Calculated properties

r²SCAN+U run on monoclinic Rb2UI2Br4 in C2/m, No. 12 finished: V_zz at the Rb nucleus = 0.56 ×10²¹ V/m², asymmetry parameter of the electric field gradient at Rb = 0.35, magnitude of C_Q(Rb) = 1.81 MHz, highest zero-field quadrupole resonance frequency of the Rb nuclei = 0.925 MHz, V_zz at the I nucleus = 10.4 ×10²¹ V/m², asymmetry parameter of the electric field gradient at I = 0.19
DFT (r2SCAN) run on Pd8SbP2 in C2/m finished: V_zz at the Sb nucleus = 10.1 ×10²¹ V/m², asymmetry parameter of the electric field gradient at Sb = 0.97, magnitude of C_Q(Sb) = 132 MHz, highest zero-field quadrupole resonance frequency of the Sb nuclei = 35.2 MHz, V_zz at the P nucleus = -2.12 ×10²¹ V/m², asymmetry parameter of the electric field gradient at P = 1
r²SCAN+rVV10 run on rhombohedral HgIn4As4Se in R3m, No. 160 finished: V_zz at the Se nucleus = 7.42 ×10²¹ V/m², asymmetry parameter of the electric field gradient at Se = 0.00
DFT (r2SCAN) run on rhombohedral intermetallic Y2HfFe9 in R-3m, No. 166 finished: V_zz at the Y nucleus = -0.49 ×10²¹ V/m², asymmetry parameter of the electric field gradient at Y = 0.00, V_zz at the Hf nucleus = 17.2 ×10²¹ V/m², asymmetry parameter of the electric field gradient at Hf = 0.00, magnitude of C_Q(Hf) = 1405 MHz, highest zero-field quadrupole resonance frequency of the Hf nuclei = 301 MHz
DFT (r2SCAN) run on cubic intermetallic Ta3Al in Pm-3n, No. 223 finished: V_zz at the Ta nucleus = 22.4 ×10²¹ V/m², asymmetry parameter of the electric field gradient at Ta = 0.00, magnitude of C_Q(Ta) = 1713 MHz, highest zero-field quadrupole resonance frequency of the Ta nuclei = 367 MHz, V_zz at the Al nucleus = 0.00 ×10²¹ V/m²
DFT (r2SCAN) run on monoclinic intermetallic Ag2Au3Ga in C2/c, No. 15 finished: V_zz at the Ag nucleus = -1.70 ×10²¹ V/m², asymmetry parameter of the electric field gradient at Ag = 0.92, V_zz at the Ga nucleus = 3.97 ×10²¹ V/m², asymmetry parameter of the electric field gradient at Ga = 0.26, magnitude of C_Q(Ga) = 16.4 MHz, highest zero-field quadrupole resonance frequency of the Ga nuclei = 8.29 MHz
r²SCAN+U run on CaCu3Ga2Ru2O12 in Pn-3 finished: V_zz at the Ca nucleus = 0.00 ×10²¹ V/m², V_zz at the Cu nucleus = -9.63 ×10²¹ V/m², asymmetry parameter of the electric field gradient at Cu = 0.19, magnitude of C_Q(Cu) = 51.2 MHz, highest zero-field quadrupole resonance frequency of the Cu nuclei = 25.8 MHz, V_zz at the Ga nucleus = -0.51 ×10²¹ V/m²
DFT (r2SCAN) run on orthorhombic Hf3Ge2P in Immm, No. 71 finished: V_zz at the Ge nucleus = 0.44 ×10²¹ V/m², asymmetry parameter of the electric field gradient at Ge = 0.67, magnitude of C_Q(Ge) = 2.09 MHz, highest zero-field quadrupole resonance frequency of the Ge nuclei = 0.335 MHz, V_zz at the P nucleus = -0.35 ×10²¹ V/m², asymmetry parameter of the electric field gradient at P = 0.56
DFT (r2SCAN) run on monoclinic Y2BiPaO8 (yttrium bismuth protactinium oxide) in P2/m, No. 10 finished: V_zz at the Pa nucleus = 37.8 ×10²¹ V/m², asymmetry parameter of the electric field gradient at Pa = 0.39
r²SCAN+rVV10 run on monoclinic NH4VO2(SO4)·3H2O in P21, No. 4 finished: V_zz at the N nucleus = 0.47 ×10²¹ V/m², asymmetry parameter of the electric field gradient at N = 0.28, magnitude of C_Q(N) = 0.234 MHz, highest zero-field quadrupole resonance frequency of the N nuclei = 0.192 MHz, V_zz at the V nucleus = -7.38 ×10²¹ V/m², asymmetry parameter of the electric field gradient at V = 0.86
DFT (r2SCAN) run on rhombohedral Sr2CaV2O8 (strontium calcium vanadium oxide) in R-3m, No. 166 finished: V_zz at the Sr nucleus = -12.6 ×10²¹ V/m², asymmetry parameter of the electric field gradient at Sr = 0.00, magnitude of C_Q(Sr) = 93.1 MHz, highest zero-field quadrupole resonance frequency of the Sr nuclei = 15.5 MHz, V_zz at the Ca nucleus = -4.89 ×10²¹ V/m², asymmetry parameter of the electric field gradient at Ca = 0.00
r²SCAN+rVV10 run on La4CBiTe in Cmcm finished: V_zz at the C nucleus = 1.33 ×10²¹ V/m², asymmetry parameter of the electric field gradient at C = 0.28, V_zz at the Bi nucleus = -8.89 ×10²¹ V/m², asymmetry parameter of the electric field gradient at Bi = 0.29, magnitude of C_Q(Bi) = 90.7 MHz, highest zero-field quadrupole resonance frequency of the Bi nuclei = 15.0 MHz